First-principles data

According to r2SCAN+rVV10, NaBa<sub>3</sub>TaS<sub>6</sub> (R-3c, No. 167) (at 300 K) has an intragrain lattice thermal conductivity along a for a grain size of 100 nm of 1.2 W/m·K, a b-axis κ<sub>ph</sub> within one 100 nm crystallite of 1.2 W/m·K and a single-grain lattice thermal conductivity κ<sub>l</sub> (c axis, 100 nm grain) of 1.2 W/m·K.

At the r2SCAN level, Cu<sub>3</sub>NiS<sub>4</sub> (I-42m, No. 121) shows a magnetization of 0.13 T and an electron spin polarisation at ε<sub>F</sub> of 7 %.

According to r2SCAN, ThNi<sub>2</sub>P<sub>2</sub> (Pnma, No. 62) has a volume-normalized absorption cross section of a small nanosphere in water (400–700 nm) of 15 μm²/μm³ and a volume-normalized absorption cross section of a small nanosphere in water (700–1350 nm) of 6.9 μm²/μm³.

According to r2SCAN, WMo<sub>2</sub>Si<sub>6</sub> (C222, No. 21) has a volume per atom of 13.3 Å3/atom.

At the r2SCAN shifted to the HSE06 gap + SOC level, Na5AuCl4 (I4/mmm) shows a calculated absorption threshold measured from the band-gap energy of 0.84 eV, a photon energy at which the direct absorption coefficient reaches 10 μm⁻¹ of 3.13 eV, an α<sub>dir</sub>(589 nm) of 0.00 per μm and an ideal solar cell efficiency η (thickness L = 0.5 μm, direct absorption) of 2.7 %.

According to r2SCAN, RbEu<sub>3</sub>F<sub>10</sub> (Fm-3m, No. 225) has an EFG V<sub>zz</sub> (Rb) of 0.00 ×10²¹ V/m².

According to r2SCAN+rVV10, CsNdHgSe3 (Cmcm) has an average atomic basin volume of cesium from Bader analysis of 37.8 Å^3, an average atomic basin volume of neodymium from Bader analysis of 19.7 Å^3, an average atomic basin volume of mercury from Bader analysis of 24.6 Å^3 and an average atomic basin volume of selenium from Bader analysis of 36.9 Å^3.

According to r2SCAN+rVV10, LiPdSn<sub>2</sub> (Fm-3m, No. 225) has a net spin moment of 0.00 μB/atom.

At the r2SCAN+rVV10 level, Ca<sub>4</sub>P<sub>2</sub>Te (I-42d, No. 122) (at 300 K) shows a cubic-to-harmonic force ratio in percent at classical thermal displacements of 17, a 4ph percentage of the scattering rate of heat-carrying modes of 7 and a percentage contribution of tunneling to thermal conductivity of 15.

At the r2SCAN+rVV10 level, FrIrCl6 (R-3m) shows a volume-normalized absorption cross section of a small nanosphere in water (400–700 nm) of 3.0 μm²/μm³ and a volume-normalized absorption cross section of a small nanosphere in water (700–1350 nm) of 10 μm²/μm³.

At the r2SCAN+U shifted to the HSE06 gap level, Tl<sub>3</sub>Zn<sub>2</sub>VF<sub>9</sub> (P-3m1, No. 164) shows a calculated absorption threshold measured from the band-gap energy of 1.57 eV, a photon energy at which the direct absorption coefficient reaches 10 μm⁻¹ of 5.50 eV, an α<sub>dir</sub>(589 nm) of 0.00 per μm and an ideal solar cell efficiency η (thickness L = 0.5 μm, direct absorption) of 1.6 %.

At the r2SCAN level, inverse spinel copper(II) gallate (Imma, No. 74) shows a net spin moment of 0.00 μB/atom.